[HSE06] monoclinic HfO₂, complex formed by substitutional Ba on the Hf site and substitutional Sn on the Hf site (remark: some electrons of Ba_Hf–Sn_Hf(-4) may be the host's own; the host may rearrange around Ba_Hf–Sn_Hf(-4)): binding energy (positive if they attract) (Fermi level at the conduction band's bottom) = -0.48 eV
[HSE06] C-type Sc₂O₃, complex formed by substitutional Al on the Sc site and substitutional Mg on the Sc site (remark: the host may rearrange around Al_Sc–Mg_Sc(+1); the host may rearrange around Mg_Sc(+1)): binding energy (positive if they attract) (Al_Sc(0) + Mg_Sc(+1) → Al_Sc–Mg_Sc(+1)) = 0.27 eV
[HSE06] beta-Ga₂O₃ [C2/m, no. 12], complex formed by substitutional Li on the Ga site and substitutional Sn on the Ga site: binding energy (positive if they attract) (Li_Ga(+1) + Sn_Ga(+1) → Li_Ga–Sn_Ga(+2)) = -0.06 eV, binding energy (positive if they attract) (Li_Ga(0) + Sn_Ga(+1) → Li_Ga–Sn_Ga(+1)) = 0.20 eV, binding energy (positive if they attract) (Li_Ga(-1) + Sn_Ga(+1) → Li_Ga–Sn_Ga(0)) = 0.54 eV, binding energy (positive if they attract) (Li_Ga(-2) + Sn_Ga(+1) → Li_Ga–Sn_Ga(-1)) = 0.97 eV
[r2SCAN] ZrHfO₄ [Pc, no. 7], complex formed by substitutional La on the Hf site and substitutional Ta on the Hf site, compositionally ordered alloy (remark: some electrons of La_Hf–Ta_Hf(-4) may be the host's own; some electrons of Ta_Hf(-3) may be the host's own): binding energy (positive if they attract) (La_Hf(-1) + Ta_Hf(-3) → La_Hf–Ta_Hf(-4)) = -0.12 eV
[HSE06] rutile GeO₂ [P4₂/mnm, no. 136], complex formed by substitutional As on the Ge site and interstitial H: binding energy (positive if they attract) (Fermi level at the valence band's top) = -0.37 eV, binding energy (positive if they attract) (Fermi level at mid-gap) = -0.37 eV, binding energy (positive if they attract) (Fermi level at the conduction band's bottom) = 0.86 eV, binding energy (positive if they attract) (between neutral defects) = 1.12 eV
[HSE06] wurtzite AlN [P63mc], O on N's site next to a vacancy of Al (remark: v_Al can rearrange into a lower defect): binding energy (positive if they attract) (Fermi level at the valence band's top) = 0.29 eV, binding energy (positive if they attract) (Fermi level at mid-gap) = 2.98 eV, binding energy (positive if they attract) (Fermi level at the conduction band's bottom) = 2.11 eV, binding energy (positive if they attract) (between neutral defects) = 5.43 eV
[HSE06] alpha-SnO [P4/nmm], K on Sn's site next to interstitial H: binding energy (positive if they attract) (K_Sn(-1) + H_i(+1) → K_Sn–H_i(0)) = 0.58 eV
[HSE06] Si, complex formed by Ge at a substitutional site and interstitial Ni (remark: Ge_Si–Ni_i(0) is lower with its parts further apart): binding energy (positive if they attract) (Ge_Si(0) + Ni_i(0) → Ge_Si–Ni_i(0)) = -0.10 eV
[r2SCAN] wurtzite GaN [P63mc], Sc on Ga's site next to a vacancy of Ga (remark: Sc_Ga–v_Ga can rearrange into a lower defect): binding energy (positive if they attract) (Sc_Ga(0) + v_Ga(+1) → Sc_Ga–v_Ga(+1)) = -0.08 eV, binding energy (positive if they attract) (Sc_Ga(0) + v_Ga(0) → Sc_Ga–v_Ga(0)) = 0.03 eV, binding energy (positive if they attract) (Sc_Ga(0) + v_Ga(-1) → Sc_Ga–v_Ga(-1)) = 0.16 eV, binding energy (positive if they attract) (Sc_Ga(0) + v_Ga(-2) → Sc_Ga–v_Ga(-2)) = 0.20 eV, binding energy (positive if they attract) (Sc_Ga(0) + v_Ga(-3) → Sc_Ga–v_Ga(-3)) = 0.24 eV
[r2SCAN] β-Si₃N₄ [P6₃/m, no. 176], complex formed by substitutional C on the Si site and interstitial O (remark: some electrons of C_Si–O_i(-6) may be the host's own; C_Si–O_i(-6) may not be converged; C_Si–O_i can rearrange into a lower defect; C_Si(-4) can rearrange into a lower defect; some electrons of C_Si(-4) may be the host's own; C_Si(-4) may not be converged; the host may rearrange around O_i(-2)): binding energy (positive if they attract) (C_Si(-4) + O_i(-2) → C_Si–O_i(-6)) = -1.60 eV
[HSE06] monoclinic ZrO₂ [P2₁/c, no. 14], complex formed by substitutional La on the Zr site and substitutional Sc on the Zr site: binding energy (positive if they attract) (Fermi level at mid-gap) = -0.10 eV, binding energy (positive if they attract) (Fermi level at the conduction band's bottom) = -0.10 eV
[r2SCAN] HfSiO4 [I41/amd], P on Si's site next to a vacancy of Si (remark: P_Si–v_Si can rearrange into a lower defect; v_Si can rearrange into a lower defect): binding energy (positive if they attract) (P_Si(+1) + v_Si(-1) → P_Si–v_Si(0)) = 0.34 eV